DFT results

Hf4Ta2C5 (C2/m) / r²SCAN / conventional cell volume 286.4 Å³ / number of atoms in the cell 22
V4Mo3Cu (P4/mmm) / PET-OMat-S (machine-learned potential) / conventional cell volume (8 atoms) 113.1 Å³ / volume per atom 14.14 Å³